DFT results

* ZrZn contact to AlN(000-1): DFT-r2SCAN interface energy 1.80 J/m²
* RhO2 contact to α-Ga2O3(11-20): DFT-r2SCAN interface energy 0.53 J/m²
* ScCu contact to InAlAs2(110): DFT-r2SCAN interface energy -0.76 J/m²
* ScGa3 contact to AlGaN2(000-1): DFT-r2SCAN interface energy 0.79 J/m²
* TiSi2 contact to GaP(110): DFT-r2SCAN interface energy 1.38 J/m²
* interphase boundary between Au and Os: DFT-r2SCAN interface energy 1.501 J/m², work of separation 2.586 J/m²
* Cd contact to CdZnTe2(110): DFT-r2SCAN interface energy 0.49 J/m²
* YAs contact to ZnTe(110): DFT-r2SCAN interface energy 0.26 J/m²
* Zr3Cu4Si2 contact to diamond(111): DFT-r2SCAN interface energy 2.39 J/m²
* HfOs contact to AlN(000-1): DFT-r2SCAN interface energy 2.53 J/m²
* Er contact to CdTe(001): DFT-r2SCAN interface energy -1.45 J/m²
* Y3Si5 contact to Si(111): DFT-r2SCAN interface energy 0.236 J/m²
* RhSb contact to SiGe(100): DFT-r2SCAN interface energy 0.55 J/m²
* Rh2Si on GaAs(001): DFT-r2SCAN interface energy 1.17 J/m²
* Cr3Ge contact to GaSb(110): DFT-r2SCAN interface energy 1.58 J/m²
* Ru2Si contact to Si(111), with segregated Cl: DFT-r2SCAN interface energy 0.06 J/m²
* YAs on CdTe(110): DFT-r2SCAN interface energy 0.628 J/m²
* Ti3Pd5 contact to CdZnTe2(110): DFT-r2SCAN interface energy 0.43 J/m²
* HfNi2Ga contact to 3C-SiC(110): DFT-r2SCAN interface energy 1.80 J/m²
* YAu on AlN(0001): DFT-r2SCAN interface energy 1.09 J/m²
* CoGa3 contact to α-Ga2O3(0001): DFT-r2SCAN interface energy 1.08 J/m²
* Au contact to InP(110): DFT-r2SCAN interface energy 0.493 J/m²
* Ru2Si contact to Si(110), with segregated Ge: DFT-r2SCAN interface energy -0.15 J/m²
* YCu2 contact to c-BN(110): DFT-r2SCAN interface energy 2.93 J/m²